Computed values

intermetallic ScTi2Ru3 [P4/mmm] was studied in DFT (PBEsol), where its resistivity at 300 K of a square wire 8 nm wide, with spin-orbit coupling equals 18.7 μΩ cm.